DFT results

We ran r²SCAN on lithium orthotantalate (Li₃TaO₄) (space group C2/m) and found that its ε(0) is 35.5. We ran r²SCAN and HSE06 on CaYO₄ (space group Cm) and found that its ε(0) is 9.0. We ran PBEsol on dimagnesium carbide (Mg₂C) (space group Fm-3m) and found that its ε(0) is 16.9. We ran r²SCAN and r²SCAN+rVV10 on NbAg₃Se₄ (space group P-43m) and found that its ε(0) is 5.9. When Zn₄RhSc (space group F-43m) ([001] axis strained uniaxially by +1.2%) is calculated with r²SCAN (remark: doubtful), the ε(0) is 57.0. When scandium(III) selenide (Sc₂Se₃) (space group R-3c) is calculated with PBEsol (remark: doubtful), the ε(0) is 25.7. We ran r²SCAN on AgSrSeF (space group P4/nmm) and found that its ε(0) is 15.2. We ran r²SCAN on AgNd₃SiS₇ (space group P6₃) and found that its ε(0) is 14.8. We ran r²SCAN on 6H-silicon carbide (+1% (10-10) biaxial strain, out-of-plane dimension fixed) and found that its ε(0) is 10.0. As measured, unstrained SiC (6H, P63mc) has a static permittivity of 9.7 (298 K). When Rb2InBiI6 (space group R-3) (-1.2% biaxial strain in the (11-20) plane) is calculated with PBEsol (remark: doubtful), the ε(0) is 19.1. We ran r²SCAN and r²SCAN+rVV10 on cubic perovskite CsCaBr3 (space group Pm-3m) and found that its ε(0) is 9.2. We ran r²SCAN on Ca₃BrCl₅ (space group Amm2) and found that its ε(0) is 10.5.